{"formula": "TlAgSnS3", "sg": "Pnma", "xc": "DFT (r2SCAN)", "unit cell volume (24 atoms) [Å³]": 574.3}
{"formula": "Ta3MoC4", "sg": "I4/mmm", "xc": "PET-MAD-S 1.6 (machine-learned potential)", "unit cell volume (Z = 2) [Å³]": 174.4, "volume per atom [Å³]": 10.90}
{"formula": "S4SbTi2Tl", "sg": "R-3m, rhombohedral", "xc": "DFT (r2SCAN)", "unit cell volume (hexagonal axes) [Å³]": 524.4, "number of atoms in the cell": 24}
{"formula": "MgN16Sc6Ti8Zn", "sg": "Pmm2, orthorhombic", "xc": "DFT (r2SCAN)", "unit cell volume [Å³]": 326.1, "number of formula units Z": 1}
{"formula": "Sc2Sn2O7", "sg": "Pmmn", "xc": "DFT (r2SCAN)", "unit cell volume [Å³]": 252.3, "number of atoms in the cell": 22}
{"formula": "L11 CoPt", "sg": "R-3m, rhombohedral", "xc": "MACE-MPA-0 (machine-learned potential)", "unit cell volume (hexagonal axes, 6 atoms) [Å³]": 82.25}
{"formula": "La3LuNi4Sn2", "sg": "Amm2, orthorhombic", "xc": "DFT (PBEsol)", "unit cell volume [Å³]": 413.4, "number of atoms in the cell": 20}
{"formula": "F8SnTi", "sg": "P2, monoclinic", "xc": "r2SCAN+rVV10", "unit cell volume [Å³]": 131.6, "number of formula units Z": 1}
{"formula": "AsBa2BiCd", "sg": "Cmc2_1, orthorhombic", "xc": "r2SCAN+SOC", "unit cell volume (20 atoms) [Å³]": 727.8}
{"formula": "SrMg3Cu", "sg": "P21/m", "xc": "DFT (PBEsol)", "unit cell volume [Å³]": 241.2, "number of atoms in the cell": 10}
{"formula": "FeNa2O3Rb", "sg": "Pnma, orthorhombic", "xc": "r2SCAN+U", "unit cell volume [Å³]": 425.9, "number of formula units Z": 4, "volume per atom [Å³]": 15.21}
{"formula": "HfN2W", "sg": "P-6m2, hexagonal", "xc": "DFT (PBEsol)", "unit cell volume (4 atoms) [Å³]": 42.48}
{"formula": "Ba3CaK2Sr2", "sg": "R3m, rhombohedral", "xc": "DFT (PBE)", "unit cell volume (hexagonal axes) [Å³]": 1448, "number of formula units Z": 3}
{"formula": "ZrRu2Si2", "sg": "I4/mmm", "xc": "LAK", "unit cell volume (10 atoms) [Å³]": 158.7, "volume per atom [Å³]": 15.87}
{"formula": "IrPdSi2", "sg": "Pmc2_1, orthorhombic", "xc": "DFT (r2SCAN)", "unit cell volume [Å³]": 116.1, "number of atoms in the cell": 8}
{"formula": "CuMnNa2O4", "sg": "P2/m, monoclinic", "xc": "r2SCAN+U", "unit cell volume [Å³]": 87.60, "number of formula units Z": 1, "volume per atom [Å³]": 10.95}
{"formula": "Ba3O9Ti2Zr", "sg": "P-3m1, trigonal", "xc": "MACE-MPA-0+D3(BJ) (machine-learned potential)", "unit cell volume [Å³]": 203.7, "number of atoms in the cell": 15}
{"formula": "Cd3HgTe4", "sg": "Pmm2", "xc": "DFT (r2SCAN)", "unit cell volume [Å³]": 282.7, "number of formula units Z": 1, "volume per atom [Å³]": 35.34}
{"formula": "SrCaNp2O8", "sg": "C2/m", "xc": "r2SCAN+U", "unit cell volume (24 atoms) [Å³]": 319.2}
{"formula": "GaInSe2", "sg": "R3m, rhombohedral", "xc": "DFT (LDA)", "unit cell volume (hexagonal axes) [Å³]": 309.3, "number of formula units Z": 3}
{"formula": "ZrVMo", "sg": "Imma", "xc": "DFT (r2SCAN)", "unit cell volume (Z = 4) [Å³]": 208.0}
{"formula": "PCl4", "sg": "Cm", "xc": "r2SCAN+D4", "unit cell volume (20 atoms) [Å³]": 585.6}
{"formula": "InAlGa3Sb5", "sg": "Pm", "xc": "PET-OMat-S (machine-learned potential)", "unit cell volume [Å³]": 626.8, "number of formula units Z": 2}
{"formula": "CaAs2O6", "sg": "P-31m", "xc": "DFT (r2SCAN)", "unit cell volume (Z = 1) [Å³]": 103.6}